DFT results

1. Rb3LaTm2S6 [C2/m]: r²SCAN+rVV10 volume of the unit cell (Z = 2) 659.5 Å³, volume per atom 27.48 Å³
2. NaCuO [I4/mmm]: DFT-PBEsol unit cell volume (24 atoms) 359.0 Å³
3. CdHg3ZnTe5 [R3m]: optB86b-vdW+U unit cell volume (hexagonal axes, 30 atoms) 1023 Å³, volume per atom 34.09 Å³
4. Cu2V2O7 [C2/m]: CHGNet 0.3.0 (machine-learned potential) unit cell volume 324.8 Å³, number of atoms in the cell 22
5. LaSeCl [Pmmn]: rVV10 volume of the unit cell (6 atoms) 180.8 Å³
6. V4W3Al [Pmmm, No. 47]: DFT-PBEsol cell volume V 113.0 Å³, number of atoms in the cell 8
7. BaSrTiSeS3 [P21, No. 4]: DFT-r2SCAN (remark: doubtful: two programs disagree under PBEsol) cell volume V 397.1 Å³, number of atoms in the cell 14
8. PbSiTeO6 [P312, No. 149]: DFT-PBEsol unit cell volume 117.7 Å³, number of atoms in the cell 9, volume per atom 13.07 Å³
9. Pd3Te2Se2 [C2/m, No. 12]: DFT-r2SCAN unit cell volume (Z = 2) 324.8 Å³, volume per atom 23.20 Å³
10. MnFeIr [Cmcm, No. 63]: DFT-r2SCAN cell volume 160.8 Å³, number of atoms in the cell 12
11. K3U4O12 [P4mm, No. 99]: r²SCAN+U conventional cell volume 312.4 Å³, number of formula units Z 1
12. ZnAl2SnN4 [Pm, No. 6]: DFT-HSE06 cell volume V (Z = 1) 95.15 Å³